Simulation summary

Task: estimate the r2SCAN+rVV10 result for ZnGe2Br6 (C2/c).
Answer: volume of the unit cell (Z = 4) 1078 Å³

Task: estimate the r2SCAN+rVV10 result for Ba1 I4 La1 (C2/c, No. 15).
Answer: volume of the conventional unit cell (24 atoms) 980.6 Å³ and volume per atom 40.86 Å³

Task: estimate the DFT-r2SCAN result for Cs1 F6 Fe1 Ga1 (P312, No. 149).
Answer: cell volume V 162.0 Å³ and number of formula units Z 1

Task: estimate the DFT-r2SCAN result for Fe7 Ni3 (P4/mmm, No. 123).
Answer: unit cell volume 114.7 Å³, number of formula units Z 1 and volume per atom 11.47 Å³

Q: What does r2SCAN+U give for FeTiO(PO4) (C2/c)?
A: The unit cell volume is 370.9 Å³ and the number of atoms in the cell is 32.

Task: estimate the r2SCAN+rVV10 result for Ge7 Se8 (Amm2, No. 38).
Answer: volume of the unit cell 799.8 Å³ and number of formula units Z 2

Task: estimate the PET-MAD-S 1.6 (machine-learned potential) result for As1 Ga1 S1 Se3 (P1, No. 1).
Answer: volume of the conventional unit cell (Z = 1) 161.3 Å³ and volume per atom 26.88 Å³

Task: estimate the r2SCAN+rVV10 result for Ce7O12 (R-3).
Answer: unit cell volume (hexagonal axes, 57 atoms) 880.1 Å³ and volume per atom 15.44 Å³

Q: What does r2SCAN+rVV10 give for ScSb3Te6 (R-3m)?
A: The unit cell volume (hexagonal axes, Z = 6) is 1943 Å³.

Q: What does PBEsol+D3 give for Al3 As1 In1 P3 (Amm2, No. 38)?
A: The cell volume V is 350.1 Å³ and the number of formula units Z is 2.

Task: estimate the PET-MAD-S 1.6 (machine-learned potential) result for Fr2MgS2 (Ibam).
Answer: unit cell volume (Z = 4) 692.3 Å³

Task: estimate the DFT-r2SCAN result for Bi3 La3 Sb1 Y1 (Amm2, No. 38).
Answer: unit cell volume (Z = 2) 562.3 Å³

Task: estimate the DFT-r2SCAN result for Al3 Cu1 Ge2 Sc3 (P-62m, No. 189).
Answer: volume of the conventional unit cell (Z = 1) 154.5 Å³

Q: What does r2SCAN+rVV10 give for Ga1 Sb3 Se4 Te2 (R3m, No. 160)?
A: The cell volume V (hexagonal axes) is 821.9 Å³, the number of atoms in the cell is 30 and the volume per atom is 27.40 Å³.

Q: What does r2SCAN+rVV10 give for Cs2 Ge1 S4 Sn1 (P21/c, No. 14)?
A: The unit cell volume (32 atoms) is 1075 Å³.

Task: estimate the r2SCAN+rVV10 result for Bi4 Ca2 Hf1 Sc1 (P2/m, No. 10).
Answer: cell volume 237.0 Å³ and number of formula units Z 1

Task: estimate the DFT-r2SCAN result for S2 Se1 Sn3 (P-3m1, No. 164).
Answer: volume of the conventional unit cell 152.5 Å³, number of formula units Z 1 and volume per atom 25.42 Å³

Task: estimate the DFT (LDA) result for Ge1 O4 Sn1 (Cmmm, No. 65).
Answer: conventional cell volume (12 atoms) 129.3 Å³ and volume per atom 10.78 Å³

Q: What does HISS give for TiAl3-type VPd3 (remark: doubtful)?
A: The unit cell volume is 119.9 Å³ and the number of atoms in the cell is 8.

Task: estimate the DFT-HSE06 result for Ag1 La1 Pb1 S2 Se1 (Cmcm, No. 63).
Answer: unit cell volume 627.1 Å³ and number of atoms in the cell 24

Task: estimate the MACE-MPA-0 (machine-learned potential) result for Cu3Ga2 (R-3m).
Answer: conventional cell volume (hexagonal axes) 203.5 Å³ and number of formula units Z 3

Task: estimate the DFT-PBEsol result for Ag1 Cd1 Cu1 I4 (C2, No. 5).
Answer: unit cell volume (Z = 2) 475.1 Å³

Task: estimate the r2SCAN+D3 result for F4 O1 Sb2 (Cm, No. 8).
Answer: unit cell volume 229.7 Å³, number of atoms in the cell 14 and volume per atom 16.41 Å³

Q: What does PET-MAD-S 1.6 (machine-learned potential) give for Al1 Au2 Cu2 Ga3 Ta16 (I422, No. 97)?
A: The cell volume V is 811.4 Å³ and the number of atoms in the cell is 48.